Computed values

Zn3Fe3(AsO4)4 (space group #14) | HSE06 | calculated minimum direct band gap: 2.38 eV
CsK2RuCl8 (space group #10) | r²SCAN+rVV10 | K NQCC (absolute value): 1.79 MHz | highest K NQR frequency: 0.907 MHz | principal EFG component V_zz at the Ru site: 20.6 ×10²¹ V/m² | asymmetry parameter of the electric field gradient at Ru: 0.05 | Ru NQCC (absolute value): 229 MHz | highest Ru NQR frequency: 68.8 MHz
KBiCrCl6 (space group #15) | r²SCAN+U+rVV10 | Cr atomic magnetic moment μ(Cr): 3.46 μB
AgZn3InS5 (space group #1), In monovacancy (V_In), site at 0.5 0.74 0.2, multiplicity 1, Wyckoff letter a | r²SCAN with HSE06 band edges (remark: further charges may be stable) | number of unpaired electrons (q = +2): 1 | number of unpaired electrons (q = +1): 0.00 | number of unpaired electrons (q = -1): 0.00 | number of unpaired electrons (q = -2): 1 | number of unpaired electrons (q = -3): 0.00
Sc2(SO4)3 (space group #167) | r²SCAN with the gap of HSE06, with independent particles | film extinction coefficient at 193 nm: 0.00 | index of refraction of the film at 193 nm: 1.99
Cs2KTlSb2 (space group #72) | r²SCAN+rVV10 | energy above hull (E_hull): 3 meV per atom | atomization energy per atom: 2.26 eV atom⁻¹ | density: 4.87 g/cm^3 | spin-orbit-corrected formation energy per atom: -0.534 eV atom⁻¹
BaSrCa2Se4 (space group #10) | r²SCAN+rVV10 | closest Ca–Se contact distance: 2.98 angstrom | closest Sr–Se contact distance: 3.14 angstrom | closest Ba–Se contact distance: 3.20 angstrom
ErFe6Ga6 (space group #71) | r2SCAN (remark: metallic, and in good metals electrons carry most of the heat) | Pugh's ratio B/G: 1.78 | longitudinal wave velocity: 5.21 km/s | S-wave velocity V_S: 2.95 km/s | average acoustic velocity: 3.28 km/s | T_D: 404 K | κ_L,min: 1.1 W/mK
L12 Pt3Ag, [110] axis strained uniaxially by +2% | r2SCAN | lowest zone-centre optic mode frequency (negative when imaginary): 111.5 1/cm
Y(HCO2)3 (space group #160) | r2SCAN | principal EFG component V_zz at the C site: 4.53 ×10²¹ V/m² | asymmetry parameter of the electric field gradient at C: 0.66
Dy4Co3Ga16 (space group #123) | r2SCAN | ΔE_f: -0.53 eV atom⁻¹
GaGeSe (space group #166) | derived from HSE06 and from an estimate of the branch point (r²SCAN+rVV10) | E_BP − E_CBM (shifted): -0.971 eV